Calculated properties

* rhombohedral Rb2K2MgBi2 intermetallic (R-3m, no. 166): r²SCAN unit cell volume (hexagonal axes) 1055 Å³, number of formula units Z 3